DFT-r2SCAN predicts that hexagonal Mo-Ru compound MoRu3 [P-6m2] (temperature: 300 K) (remark: metallic, and in good metals electrons carry most of the heat; the lattice part leaves out scattering by electrons, so may be too high) has an electronic thermal conductivity from the Wiedemann–Franz law at 300 K of 41 W/mK, a κph ∥ a of 25 W/mK, a lattice thermal conductivity κl in the b direction of 25 W/mK and a κL along c of 17 W/mK.